Calculated properties

At the PET-OMAD-S (machine-learned potential) level, LaScMo10 in I4/mmm shows a conventional cell volume of 398.5 Å³ and a number of formula units Z of 2. At the r²SCAN+rVV10 level, I8KRbTl2 in I-4 shows a conventional cell volume of 1077 Å³, a number of atoms in the cell of 24 and a volume per atom of 44.86 Å³. According to r2SCAN, Ag3Cu2NiSn2 in Pmm2 has a conventional cell volume of 130.0 Å³ and a number of atoms in the cell of 8. At the PBEsol level, N7Sc4Y3 in R3m shows a conventional cell volume (hexagonal axes, Z = 3) of 524.2 Å³. According to rVV10, Mg2GeSe4 in Pnma has a conventional cell volume (28 atoms) of 695.0 Å³. According to PBEsol, SiSn in P63/mmc has a conventional cell volume of 87.54 Å³ and a number of formula units Z of 2. According to PBE, TcO3 (technetium trioxide) in Pm-3m (remark: doubtful) has a conventional cell volume of 52.86 Å³ and a number of formula units Z of 1. At the r2SCAN level, B2 GaRu shows a conventional cell volume of 26.96 Å³ and a number of formula units Z of 1. According to SG4, Pt3S2Sn2 in R-3m has a conventional cell volume (hexagonal axes) of 410.5 Å³ and a number of formula units Z of 3. At the GFN1-xTB (tight binding) level, Sn3SiGe in Imm2 shows a conventional cell volume of 564.8 Å³ and a number of formula units Z of 4. At the SevenNet-l3i5 (machine-learned potential) level, Cs3KO6Rb2 in Imm2 shows a conventional cell volume of 605.7 Å³ and a number of atoms in the cell of 24. At the rev-vdW-DF2 level, BN (boron nitride) in Fmm2 shows a conventional cell volume of 72.10 Å³ and a number of formula units Z of 4. At the PBEsol level, Ti2SiGe in Pmmm shows a conventional cell volume of 59.61 Å³ and a number of atoms in the cell of 4. At the r2SCAN level, InNiO3 in Pnma shows a conventional cell volume of 201.1 Å³, a number of atoms in the cell of 20 and a volume per atom of 10.05 Å³. At the WC level, LiPtY2 in Fm-3m shows a conventional cell volume of 338.2 Å³ and a number of formula units Z of 4. At the PBE+U level, C6Co2Eu5 in R-3m shows a conventional cell volume (hexagonal axes, Z = 3) of 685.2 Å³. At the PBEsol level, NaSSeY in Cmmm shows a conventional cell volume of 373.3 Å³ and a number of atoms in the cell of 16. At the PBE+D3 level, spinel MnFe2O4 in Fd-3m (remark: D3 may have made this false) shows a conventional cell volume (Z = 8) of 591.4 Å³. At the MACE-MPA-0 (machine-learned potential) level, GaInP2 in Pmn21 shows a conventional cell volume of 189.9 Å³, a number of formula units Z of 2 and a volume per atom of 23.74 Å³. At the PET-OMat-S (machine-learned potential) level, AuIn2Pd8 in Immm shows a conventional cell volume (22 atoms) of 375.6 Å³ and a volume per atom of 17.07 Å³. According to PBEsol, GaHf2O8Ta in I-42m has a conventional cell volume (24 atoms) of 251.8 Å³. According to r2SCAN, AgGa2Ta in P4/mmm has a conventional cell volume (Z = 1) of 64.23 Å³ and a volume per atom of 16.06 Å³. At the RPBE level, SnGeO4 in I-4m2 shows a conventional cell volume (12 atoms) of 153.8 Å³. According to r2SCAN, IrNi5 in C2/m (remark: doubtful) has a conventional cell volume (12 atoms) of 135.7 Å³.